Within r2SCAN+U, monoclinic Ag2MgMnO4 [P2/m] is found to have a rms displacement at 298 K (Mn, a) of 0.060 Å, a rms displacement at 298 K (Mn, b) of 0.059 Å, a rms displacement at 298 K (Mn, c) of 0.066 Å, a rms displacement at 298 K (O, a) of 0.074 Å, a rms displacement at 298 K (O, b) of 0.074 Å and a rms displacement at 298 K (O, c) of 0.075 Å.

Within r2SCAN meta-GGA, orthorhombic K2Pd3S4 [Fddd] is found to have a rms displacement at 298 K (S, a) of 0.141 Å, a rms displacement at 298 K (S, b) of 0.149 Å and a rms displacement at 298 K (S, c) of 0.139 Å.

orthorhombic CaInPt [Pnma] was studied in r2SCAN meta-GGA, where its rms displacement at 298 K (In, a) equals 0.096 Å, its rms displacement at 298 K (In, b) equals 0.093 Å and its rms displacement at 298 K (In, c) equals 0.088 Å.

orthorhombic BaK4S8V2 [Ibam] was studied in r2SCAN+rVV10, where its rms displacement at 298 K (V, a) equals 0.105 Å, its rms displacement at 298 K (V, b) equals 0.113 Å, its rms displacement at 298 K (V, c) equals 0.107 Å, its rms displacement at 298 K (S, a) equals 0.135 Å, its rms displacement at 298 K (S, b) equals 0.154 Å and its rms displacement at 298 K (S, c) equals 0.143 Å.

Within r2SCAN meta-GGA, orthorhombic BiLaO3 [Pnma] is found to have a rms displacement at 298 K (O, a) of 0.113 Å, a rms displacement at 298 K (O, b) of 0.124 Å and a rms displacement at 298 K (O, c) of 0.104 Å.

monoclinic Br4NbORb [C2] was studied in r2SCAN+rVV10, where its rms displacement at 298 K (O, a) equals 0.152 Å, its rms displacement at 298 K (O, b) equals 0.090 Å, its rms displacement at 298 K (O, c) equals 0.148 Å, its rms displacement at 298 K (Br, a) equals 0.141 Å, its rms displacement at 298 K (Br, b) equals 0.153 Å and its rms displacement at 298 K (Br, c) equals 0.137 Å.

Rb2AgHg2Cl8 [C2/m] was studied in r2SCAN+rVV10, where its rms displacement at 298 K (Hg, a) equals 0.141 Å, its rms displacement at 298 K (Hg, b) equals 0.229 Å, its rms displacement at 298 K (Hg, c) equals 0.169 Å, its rms displacement at 298 K (Cl, a) equals 0.151 Å, its rms displacement at 298 K (Cl, b) equals 0.206 Å and its rms displacement at 298 K (Cl, c) equals 0.170 Å.

tetragonal Be4CdTe5 [I-4m2] was studied in r2SCAN+rVV10, where its rms displacement at 298 K (Cd, c) equals 0.107 Å, its rms displacement at 298 K (Cd, perpendicular to c) equals 0.131 Å, its rms displacement at 298 K (Be, c) equals 0.105 Å, its rms displacement at 298 K (Be, perpendicular to c) equals 0.105 Å, its rms displacement at 298 K (Te, c) equals 0.090 Å and its rms displacement at 298 K (Te, perpendicular to c) equals 0.092 Å.

Ga2Ti7O6 [C2/m] was studied in r2SCAN meta-GGA, where its rms displacement at 298 K (Ga, a) equals 0.060 Å, its rms displacement at 298 K (Ga, b) equals 0.078 Å, its rms displacement at 298 K (Ga, c) equals 0.064 Å, its rms displacement at 298 K (Ti, a) equals 0.062 Å, its rms displacement at 298 K (Ti, b) equals 0.062 Å and its rms displacement at 298 K (Ti, c) equals 0.066 Å.

Within r2SCAN+rVV10, monoclinic CuInMg2Se4 [Cm] is found to have a rms displacement at 298 K (In, a) of 0.130 Å, a rms displacement at 298 K (In, b) of 0.124 Å, a rms displacement at 298 K (In, c) of 0.130 Å, a rms displacement at 298 K (Se, a) of 0.126 Å, a rms displacement at 298 K (Se, b) of 0.121 Å and a rms displacement at 298 K (Se, c) of 0.128 Å.

triclinic BaCa2O9Si3 [P-1] was studied in r2SCAN meta-GGA, where its rms displacement at 298 K (Si, a) equals 0.072 Å, its rms displacement at 298 K (Si, b) equals 0.075 Å, its rms displacement at 298 K (Si, c) equals 0.071 Å, its rms displacement at 298 K (O, a) equals 0.092 Å, its rms displacement at 298 K (O, b) equals 0.097 Å and its rms displacement at 298 K (O, c) equals 0.089 Å.

orthorhombic CrMnS4Zn [Imma] was studied in r2SCAN meta-GGA, where its rms displacement at 298 K (Cr, a) equals 0.080 Å, its rms displacement at 298 K (Cr, b) equals 0.076 Å, its rms displacement at 298 K (Cr, c) equals 0.082 Å, its rms displacement at 298 K (S, a) equals 0.088 Å, its rms displacement at 298 K (S, b) equals 0.086 Å and its rms displacement at 298 K (S, c) equals 0.090 Å.